DFT results

VTbO$_{3}$ in No. 62; r2SCAN+U; mean Bader charge (Tb) 2.18 e; mean Bader charge (V) 1.92 e; mean Bader charge (O) -1.37 e
La2CuAlSe5 in Cmc21; r²SCAN; mean Bader charge (La) 1.83 e; mean Bader charge (Cu) 0.32 e; mean Bader charge (Al) 2.21 e; mean Bader charge (Se) -1.24 e
VBaSi$_{2}$O$_{7}$ in No. 87; r2SCAN+U; mean Bader charge (Ba) 1.70 e; mean Bader charge (V) 2.12 e; mean Bader charge (Si) 3.34 e; mean Bader charge (O) -1.50 e
C14H10N2O6V in P-1; r2SCAN+rVV10; mean Bader charge (N) -1.35 e; mean Bader charge (H) 0.21 e; mean Bader charge (V) 2.09 e; mean Bader charge (C) 0.39 e; mean Bader charge (O) -1.17 e
ZrAg$_{4}$Se$_{4}$ in No. 121; r2SCAN+rVV10; mean Bader charge (Ag) 0.28 e; mean Bader charge (Zr) 1.84 e; mean Bader charge (Se) -0.74 e
CrMnS$_{4}$ in No. 10; r2SCAN+rVV10; mean Bader charge (Mn) 1.31 e; mean Bader charge (Cr) 1.39 e; mean Bader charge (S) -0.67 e
AuGaTe4 in C2/m; r2SCAN+rVV10; mean Bader charge (Au) -0.29 e; mean Bader charge (Ga) 0.64 e; mean Bader charge (Te) -0.09 e
Al$_{5}$Zn$_{7}$ in No. 12; r²SCAN; mean Bader charge (Zn) -0.37 e; mean Bader charge (Al) 0.51 e
Rh$_{2}$ZrMg in No. 123; r²SCAN; mean Bader charge (Mg) 1.58 e; mean Bader charge (Zr) 1.65 e; mean Bader charge (Rh) -1.61 e
CaGa4O7 in Pmn21; r²SCAN; mean Bader charge (Ca) 1.68 e; mean Bader charge (Ga) 1.92 e; mean Bader charge (O) -1.34 e
InScCa$_{2}$O in No. 123; r²SCAN; mean Bader charge (Ca) 1.31 e; mean Bader charge (Sc) 1.38 e; mean Bader charge (In) -2.44 e; mean Bader charge (O) -1.56 e
KBaI3 in Cmcm; r2SCAN+rVV10; mean Bader charge (K) 0.85 e; mean Bader charge (Ba) 1.50 e; mean Bader charge (I) -0.78 e